{"compound": "rhombohedral DyKS2", "space_group": "R-3m, No. 166", "system": "praseodymium incorporated on the dysprosium sublattice, in the growth limit that most favours this defect", "method": "r2SCAN+rVV10 with HSE06 band edges", "formation energy ΔEf with the Fermi level at the center of the bandgap [eV]": 0.10}
{"compound": "orthorhombic Ca3GeBr2", "space_group": "Immm, No. 71", "method": "r2SCAN+rVV10", "calculated band gap Eg [eV]": 0.29}
{"compound": "tetragonal MnSr2S2F2", "space_group": "P-4m2, No. 115", "method": "r²SCAN", "max. atomic-sphere spin moment ms [Bohr magnetons]": 4.13}
{"compound": "tetragonal SnCdNaKS4", "space_group": "I-4, No. 82", "method": "HSE06", "calculated band gap Eg [eV]": 3.00}
{"compound": "hexagonal LiI", "space_group": "P63/mmc, No. 194", "measured": "LiI (NaCl structure, Fm-3m): band gap 6.1 eV", "method": "HSE06", "calculated band gap Eg [eV]": 5.37}
{"compound": "cubic VSrO3", "space_group": "Pm-3m, No. 221", "system": "double counting: following, bands: r2scan, kelvin: 600", "method": "r2SCAN+DMFT at 600 K", "magnetic-ion character at the poorer band edge in DMFT, set to 0 if gapless or if a wide band determines the gap [%]": 0.00}
{"compound": "trigonal UBaRbI6", "space_group": "P-31c, No. 163", "method": "r2SCAN+U", "shortest U–I bond length [angstrom]": 3.16, "shortest Ba–I bond length [angstrom]": 3.45, "shortest Rb–I bond length [angstrom]": 3.70}
{"compound": "monoclinic Rh2BaSi2", "space_group": "P21/c, No. 14", "system": "(001) facet, terminated by half a layer of Ba over Rh, Si, Rh, Si, Si, Rh, Si, Rh, 2 Ba and Rh", "method": "r²SCAN", "mean of the two principal surface stresses (tension positive) [N/m]": 0.7}
{"compound": "monoclinic PtNi6Fe2", "space_group": "C2/m, No. 12", "method": "r2SCAN + spin-orbit coupling", "spin magnetization [T]": 1.22}
{"compound": "monoclinic Pd6Ni3Fe", "space_group": "P21/m, No. 11", "method": "r²SCAN", "local magnetic moment on Fe [Bohr magnetons]": 3.46}
{"compound": "triclinic CrPdTe6", "space_group": "P-1, No. 2", "method": "r2SCAN+rVV10", "principal EFG component Vzz at the Pd site [×10²¹ V/m²]": 2.03, "(Vxx − Vyy)/Vzz at the Pd site": 0.07, "unsigned quadrupole coupling constant (QCC) of Pd [MHz]": 32.5, "highest ν_NQR(Pd) [MHz]": 9.73, "principal EFG component Vzz at the Cr site [×10²¹ V/m²]": -2.27, "(Vxx − Vyy)/Vzz at the Cr site": 0.60}
{"compound": "SrNbSe3", "space_group": "Pm-3m", "method": "HSE06", "mean atomic volume [Å³ per atom]": 25.9}
{"compound": "hexagonal SnZnLa", "space_group": "P-6m2, No. 187", "method": "r²SCAN", "average Bader charge of La [e]": 1.45, "average Bader charge of Zn [e]": -0.40, "average Bader charge of Sn [e]": -1.06}
{"compound": "orthorhombic AlLaRaO4", "space_group": "P212121, No. 19", "method": "r²SCAN", "energy above the convex hull [meV atom⁻¹]": 0.0, "cohesive energy (E_coh) [eV atom⁻¹]": 6.26, "crystal density [g/cc]": 7.03, "heat of formation with spin-orbit effects included [eV atom⁻¹]": -3.350}
{"compound": "monoclinic AsOF", "space_group": "Cc, No. 9", "system": "positive charge carriers (holes)", "method": "HSE06 + spin-orbit coupling", "Seebeck coefficient at 900 K and a carrier concentration of 1e+18 cm⁻³ [μV K⁻¹]": 767, "Seebeck coefficient at 900 K and a carrier concentration of 1e+19 cm⁻³ [μV K⁻¹]": 569, "Seebeck coefficient at 900 K and a carrier concentration of 1e+20 cm⁻³ [μV K⁻¹]": 371, "Seebeck coefficient at 900 K and a carrier concentration of 1e+21 cm⁻³ [μV K⁻¹]": 177}
{"compound": "monoclinic HgPbS2", "space_group": "P21/m, No. 11", "method": "GLLB-SC", "me* [m_e]": 0.20}
{"compound": "NaZn6Al17Te32", "space_group": "P-4", "method": "HSE06", "calculated electronic band gap Eg with SOC included [eV]": 2.20, "crystal density [g/cc]": 4.66, "ΔE vs. competing phases [meV atom⁻¹]": 13}
{"compound": "cubic Ir4Ca3Si4", "space_group": "I-43m, No. 217", "system": "(110) facet, terminated by CaIr2Si2 over Ir", "method": "r²SCAN", "vacuum work function [eV]": 3.86}
{"compound": "SrMgAsF", "space_group": "P4/nmm", "system": "(102) surface, ending in MgF over As, from the bulk band edges", "method": "r²SCAN", "surface electron affinity χ [eV]": 2.17}
{"compound": "GaN", "space_group": "P42/mnm", "measured": "GaN (P63mc): electronic permittivity 5.3; GaN (wurtzite, P63mc): refractive index 2.35 (at 1000 nm)", "method": "HSE06", "ε∞": 4.96, "refractive index n": 2.23, "birefringence magnitude": 0.003, "normal-incidence reflectance below the band gap": 0.145, "clamped-ion polarisability [Å³ per formula unit]": 3.23}
{"compound": "YMg (110) [Pm-3m] on top of mercury polonide (110) [Fm-3m]", "method": "r2SCAN+rVV10", "interface separation energy [J m⁻²]": 2.37, "closest atomic contact across the interface [angstrom]": 2.93}
{"compound": "monoclinic Sc3CS2", "space_group": "C2/m, No. 12", "method": "r²SCAN", "mean atomic volume [Å³ per atom]": 16.1}
{"compound": "orthorhombic InPt7B2", "space_group": "C222, No. 21", "method": "r²SCAN", "shear elastic modulus [GPa]": 63.1, "Young's modulus [GPa]": 174, "Poisson's coefficient ν": 0.38, "crystal density [g/cc]": 17.3, "modulus of hydrostatic compression [GPa]": 232}
{"compound": "orthorhombic Mg2BO3F", "space_group": "Pnma, No. 62", "system": "silicon incorporated on the boron sublattice, in the growth limit that most favours this defect", "method": "r2SCAN with HSE06 band edges", "formation energy in the +1 charge state with the Fermi level at the valence band maximum [eV]": -1.17, "formation energy in the 0 charge state with the Fermi level at the valence band maximum [eV]": 2.36, "formation energy in the -1 charge state with the Fermi level at the valence band maximum [eV]": 6.40}
{"compound": "a-La0.66Ti0.21Zr0.13O1.67", "method": "r²SCAN", "remark": "a learned potential made the glass", "static k value": 25.549}
{"compound": "orthorhombic Pd3Ta2Se8", "space_group": "Pbam, No. 55", "system": "interstitial hydrogen, in the growth limit that most favours this defect", "method": "r2SCAN with HSE06 band edges", "remark": "further charges may be stable", "formation energy in the +1 charge state with the Fermi level at the valence band maximum [eV]": 0.60}
{"compound": "tetragonal SnBa3Te4", "space_group": "P4/mmm, No. 123", "method": "r2SCAN+rVV10", "mean atomic volume [Å³ per atom]": 40.6}
{"compound": "trigonal Sn2Pb3MgS6", "space_group": "P3m1, No. 156", "system": "biaxially strained by -0.5% in the (0001) plane", "method": "r²SCAN", "E_strained − E_unstrained [meV atom⁻¹]": 0.383, "mean in-plane stress (negative in compression) [GPa]": -0.465}
{"compound": "tetragonal ZrOS", "space_group": "P4/nmm, No. 129", "system": "(100) facet, terminated by ZrOS over ZrOS", "method": "r²SCAN", "out-of-plane displacement of outer zirconium atoms (positive away from the slab centre) [angstrom]": -0.10, "out-of-plane displacement of outer oxygen atoms (positive away from the slab centre) [angstrom]": 0.68, "out-of-plane displacement of outer sulfur atoms (positive away from the slab centre) [angstrom]": -0.02}
{"compound": "monoclinic NpAgBr5", "space_group": "C2/c, No. 15", "method": "HSE06", "calculated direct gap Eg^dir [eV]": 2.39}
{"compound": "monoclinic Y4GeSbSe2", "space_group": "P2/m, No. 10", "method": "r2SCAN+rVV10", "plasma energy ħω_p [eV]": 3.70, "√⟨v_F²⟩ [×10⁵ m/s]": 7.66, "ρ0 × λ [×10⁻¹⁶ Ω m²]": 27.6, "minimum plasma frequency [eV]": 3.62, "ωp,max [eV]": 3.79, "best-axis ρλ [×10⁻¹⁶ Ω m²]": 26.4}
{"compound": "Al8SbAs7", "space_group": "F-43m", "method": "r2SCAN + spin-orbit coupling", "undoped electrical conductivity over relaxation time at 600 K [×10¹⁸ per Ω m s]": 1.8e-05, "undoped electrical conductivity over relaxation time at 900 K [×10¹⁸ per Ω m s]": 0.0021}